DFT (r2SCAN) predicts that Ba2MgPuO6 (Fm-3m) has a unit cell volume (Z = 4) of 581.2 Å³.

HSE12 predicts that Co3 In1 O8 Tl1 (Cm, #8) has a volume of the conventional unit cell (Z = 2) of 273.6 Å³.

WC gives Al2 Ge1 N4 Zn1 (I-42m, #121) a conventional cell volume of 175.9 Å³, a number of atoms in the cell of 16 and a volume per atom of 10.99 Å³.

MACE-MPA-0 (machine-learned potential) predicts that Co1 Fe1 Pd1 (I4mm, #107) (remark: doubtful: it relaxed to a cell whose proportions differ from the given one's by over 8%) has a conventional cell volume of 78.29 Å³ and a number of atoms in the cell of 6.

DFT-PBEsol gives Be1 S6 Zn5 (P3m1, #156) a conventional cell volume (Z = 1) of 220.8 Å³.

DFT-PBEsol predicts that Fe3 Ni4 Pd3 Pt2 (P2/m, #10) has a unit-cell volume (12 atoms) of 152.1 Å³.

DFT (r2SCAN) gives B1 Pt8 (Fm-3m, #225) a unit cell volume (36 atoms) of 527.4 Å³ and a volume per atom of 14.65 Å³.

WC predicts that Ag1 Mo3 (P2/m, #10) has a unit cell volume of 63.32 Å³, a number of formula units Z of 1 and a volume per atom of 15.83 Å³.

DFT (r2SCAN) predicts that Ca2 O8 Zr3 (C2/m, #12) has a unit cell volume (26 atoms) of 371.8 Å³.

MACE-MPA-0 (machine-learned potential) gives Rb2TaCl3F (Immm) (remark: doubtful: it relaxed to a cell whose proportions differ from the given one's by over 8%) a cell volume of 377.6 Å³ and a number of atoms in the cell of 14.

DFT (r2SCAN) predicts that Bi2 Gd2 O7 (Fd-3m, #227) has a cell volume of 1296 Å³ and a number of formula units Z of 8.

HSE06+D3 gives As1 Se1 Te1 (P2_1/c, #14) a volume of the unit cell (12 atoms) of 313.8 Å³ and a volume per atom of 26.15 Å³.

HSE12s gives Ca3Ta2O3Te4 (P63) a cell volume V of 556.3 Å³, a number of formula units Z of 2 and a volume per atom of 23.18 Å³.

DFT (r2SCAN) predicts that Si3 Sr2 Zn1 (Imm2, #44) has a cell volume of 278.2 Å³ and a number of formula units Z of 2.

rVV10 gives Mo1 S2 Te2 Ti1 (P-6m2, #187) a unit-cell volume of 135.8 Å³ and a number of formula units Z of 1.

r²SCAN+rVV10 predicts that Br6 K1 Sb1 Tl2 (R3, #146) has a cell volume (hexagonal axes) of 1087 Å³ and a number of atoms in the cell of 30.

DFT (r2SCAN) predicts that hexagonal Na3Bi (P6_3/mmc, #194) has a unit-cell volume of 245.8 Å³ and a number of atoms in the cell of 8.

DFT (r2SCAN) gives Ag1 P1 Pt1 S2 (Cmc2_1, #36) a cell volume (Z = 4) of 367.6 Å³.

DFT-PBE predicts that B2 H7 Li1 (Fdd2, #43) has a unit-cell volume (80 atoms) of 990.4 Å³ and a volume per atom of 12.38 Å³.

DFT-PBE gives Cd1 Sb1 (Pbca, #61) a conventional cell volume (Z = 8) of 484.6 Å³.

MEAM (force field) gives Co2 Fe5 Ni1 (I4/mmm, #139) a conventional cell volume (Z = 2) of 185.7 Å³ and a volume per atom of 11.61 Å³.

DFT (r2SCAN) predicts that NbAu2 (P6/mmm) has a cell volume V (3 atoms) of 51.64 Å³ and a volume per atom of 17.21 Å³.

PW91 predicts that TiGe (F-43m) has a cell volume V (8 atoms) of 200.1 Å³ and a volume per atom of 25.01 Å³.

hybrid DFT (HSE06) gives Li4SiO4 (R3m) a volume of the conventional unit cell (hexagonal axes) of 238.7 Å³ and a number of atoms in the cell of 27.